YInSe2 in R-3m
functional: PBEsol
S_298.15: 175.48 J/(mol K)

rhombohedral CrMgF6 in R-3, #148
functional: r2SCAN+U
vibrational entropy at 50 K: 9.6 J/(mol K)
vibrational entropy at 100 K: 39.2 J/(mol K)
vibrational entropy at 200 K: 108.0 J/(mol K)
vibrational entropy at 298 K: 165.6 J/(mol K)
vibrational entropy at 600 K: 288.0 J/(mol K)
vibrational entropy at 1000 K: 386.4 J/(mol K)

cubic InPdRhY in F-43m, #216
functional: PBEsol+DMFT
electronic specific-heat coefficient γ: 6.936 mJ/(mol K²)

tetragonal InMgSr2 in P4/mmm, #123
functional: r2SCAN
energy above the convex hull: 39 meV per atom
cohesion energy: 2.24 eV per atom
DOS at EF: 0.45 per eV per atom
bare linear specific-heat coefficient γb: 4.28 mJ/(mol K²)
density: 3.78 g/cm3

Na2PaPuTe4 in P2/m
functional: r2SCAN+rVV10
energy above the convex hull: 6 meV per atom
cohesion energy: 4.09 eV per atom
DOS at EF: 0.66 per eV per atom
bare linear specific-heat coefficient γb: 12.48 mJ/(mol K²)
density: 6.63 g/cm3
formation enthalpy with spin-orbit coupling: -1.206 eV per atom

PdAgAuIn in I-4m2
functional: r2SCAN
energy above the convex hull: 33 meV per atom
cohesion energy: 3.49 eV per atom
DOS at EF: 0.35 per eV per atom
bare linear specific-heat coefficient γb: 3.28 mJ/(mol K²)
density: 12.55 g/cm3
formation enthalpy with spin-orbit coupling: -0.295 eV per atom

trigonal Ni3Pd2Co3 in P3m1, #156
functional: PBEsol+DMFT
electronic specific-heat coefficient γ: 184.56 mJ/(mol K²)

monoclinic TlK2RbI4 in P2/m, #10
functional: r2SCAN+rVV10
CV at 50 K: 144.0 J/(mol K)
CV at 100 K: 181.6 J/(mol K)
CV at 200 K: 195.2 J/(mol K)
CV at 298 K: 197.6 J/(mol K)
CV at 600 K: 199.2 J/(mol K)
CV at 1000 K: 199.2 J/(mol K)

Au8Al2Bi in C2/m
functional: r2SCAN
energy above the convex hull: 52 meV per atom
cohesion energy: 3.49 eV per atom
DOS at EF: 0.27 per eV per atom
bare linear specific-heat coefficient γb: 6.9 mJ/(mol K²)
density: 15.02 g/cm3
formation enthalpy with spin-orbit coupling: -0.133 eV per atom

rhombohedral EuRbS2 in R-3m, #166
functional: r2SCAN+rVV10
energy above the convex hull: 28 meV per atom
cohesion energy: 4.20 eV per atom
DOS at EF: 0.66 per eV per atom
bare linear specific-heat coefficient γb: 6.20 mJ/(mol K²)
density: 4.39 g/cm3

tetragonal AmCrO4 in I41/amd, #141
functional: r2SCAN+U
energy above the convex hull: 103 meV per atom
DOS at EF: 0.31 per eV per atom
bare linear specific-heat coefficient γb: 4.44 mJ/(mol K²)
density: 7.11 g/cm3
formation enthalpy with spin-orbit coupling: -2.567 eV per atom

a-Ge24As30Te46
functional: r2SCAN+rVV10
remark: a learned potential made the glass
vibrational contribution to the entropy at 300 K: 5.30 k_B per atom
ZPVE: 23.1 meV per atom